* orthorhombic Ca2Si in Pnma, interstitial Si, in the growth that favours it most: r2SCAN with HSE06 band edges formation energy with Fermi level at valence band top (charge +3) 2.32 eV, formation energy with Fermi level at valence band top (charge +2) 1.68 eV, formation energy with Fermi level at valence band top (charge +1) 1.71 eV, formation energy with Fermi level at valence band top (charge 0) 2.12 eV
* Ca₄Te₃S in P2/c, monoclinic: r2SCAN+rVV10 field gradient Vzz (S) -0.71 ×10²¹ V/m², field gradient's asymmetry (S) 0.75, quadrupole coupling size (S) 1.19 MHz, highest NQR line (S) 0.650 MHz
* ScBa₂O₃Br in P4/nmm, tetragonal: r²SCAN mean Bader charge (Ba) 1.53 e, mean Bader charge (Sc) 2.01 e, mean Bader charge (O) -1.43 e, mean Bader charge (Br) -0.78 e
* La3Ag4Zn4 in Immm: r²SCAN states at the Fermi level per eV per atom of its element (La 5d) 1.63, states at the Fermi level per eV per atom of its element (La 4f) 0.15, states at the Fermi level per eV per atom of its element (Ag 4d) 0.052, states at the Fermi level per eV per atom of its element (Zn 3d) 0.011
* Ga₂Ni₂RuCuV₂ in C222, orthorhombic: r²SCAN volume 12 Å³ per atom
* SnCuCl₃(202̄5) surface in R3̄c, rhombohedral: r2SCAN+rVV10 (remark: may be polar) surface energy 0.2 J/m²
* Sr3Th2ZrAs6 in C2/m: r2SCAN+rVV10 energy above hull 22 meV/atom, cohesive energy 5.09 eV/atom, density 6.31 g/cm³, formation energy with spin-orbit coupling -1.519 eV/atom
* Co₀.₅₂₄Ni₀.₄₇₆Si₂ in Fm3̄m, cubic, substitutionally disordered alloy: r²SCAN formation energy -0.4 eV per atom